Simulation summary

Os1 Sb1 Ta1 [F4̄3m, cubic], element: Sb
functional: r²SCAN, harmonic, at constant volume
Cv (r2SCAN, harmonic, T = 298 K): 71.1 J/(mol K)

α-LaB₃O₆
functional: r²SCAN+rVV10, harmonic, at constant volume
Cv (r2SCAN, harmonic, T = 298 K): 142 J/(mol K)

F1 H2 Li3 [Cmc2₁, orthorhombic]
functional: r²SCAN, harmonic, at constant volume
Cv (r2SCAN, harmonic, T = 298 K): 90.6 J/(mol K)

Li3 Na1 O8 S2 [P3̄, trigonal]
functional: r²SCAN, harmonic, at constant volume
Cv (r2SCAN, harmonic, T = 298 K): 234 J/(mol K)

K2Mg2(CO3)3 [P63/mmc]
functional: r²SCAN+rVV10, harmonic, at constant volume
Cv (r2SCAN, harmonic, T = 298 K): 258 J/(mol K)

Ba1 F6 Hg1 Pb1 [P6̄, hexagonal]
functional: r²SCAN, harmonic, at constant volume
Cv (r2SCAN, harmonic, T = 298 K): 209.7 J/(mol K)

Cu1 Sc1 Sn1 [P6₃mc, hexagonal], element: Sn
functional: r²SCAN, harmonic, at constant volume
Cv (r2SCAN, harmonic, T = 298 K): 70.8 J/(mol K)

Na2 O20 P1 Si2 Sr2 Ti4 V1 [C2, monoclinic]
functional: r²SCAN, harmonic, at constant volume
Cv (r2SCAN, harmonic, T = 298 K): 570 J/(mol K)

Ac1 Pt2 Ra1 [P2₁/m, monoclinic]
functional: r²SCAN, harmonic, at constant volume
Cv (r2SCAN, harmonic, T = 298 K): 98.8 J/(mol K)

Ag2 Cl3 K5 Se2 [I4/mmm, tetragonal]
functional: r²SCAN, harmonic, at constant volume
Cv (r2SCAN, harmonic, T = 298 K): 292 J/(mol K)

AuCu3-type YSn3 [Pm-3m], at: R
functional: r²SCAN, harmonic, at constant volume
Cv (r2SCAN, harmonic, T = 298 K): 98.0 J/(mol K)

NaCa3SbO6 [R-3c], element: Sb
functional: r²SCAN, harmonic, at constant volume
Cv (r2SCAN, harmonic, T = 298 K): 220 J/(mol K)